Within r2SCAN, Fe2La3O12Ti2 (#146) is found to have a cell volume (hexagonal axes, Z = 3) of 721.6 Å³ and a volume per atom of 12.66 Å³. Within r²SCAN+rVV10, As2BrHg4I (#51) is found to have a cell volume of 510.4 Å³ and a number of atoms in the cell of 16. Within PET-OMat-S (machine-learned potential), SnY2Zn (#11) is found to have a cell volume (8 atoms) of 207.7 Å³. CaAsSe3 (P21/c) was studied in r²SCAN+rVV10, where its cell volume equals 517.4 Å³ and its number of atoms in the cell equals 20. BaCa2Cu2N2Sr (#38) was studied in r2SCAN, where its cell volume equals 359.5 Å³, its number of formula units Z equals 2 and its volume per atom equals 22.47 Å³. Ti2WZn (Fm-3m) was studied in r2SCAN, where its cell volume equals 248.6 Å³, its number of formula units Z equals 4 and its volume per atom equals 15.54 Å³. Within vdW-DF3-opt1, SnAs (P63/mmc) is found to have a cell volume of 95.44 Å³, a number of atoms in the cell of 4 and a volume per atom of 23.86 Å³. Hf2S2Se4Sn (#8) was studied in r²SCAN+D3(BJ), where its cell volume (18 atoms) equals 439.6 Å³. Si7Sn (#6) was studied in GFN1-xTB (tight binding), where its cell volume (16 atoms) equals 367.5 Å³. LiCu2VSe2S2 (P2) was studied in r2SCAN, where its cell volume (8 atoms) equals 180.1 Å³. Within SevenNet-0 (machine-learned potential), rock-salt ScS (Fm-3m) is found to have a cell volume (8 atoms) of 142.5 Å³. Within r2SCAN, Ti4C3Sb (P63/mmc) is found to have a cell volume of 198.9 Å³ and a number of formula units Z of 2.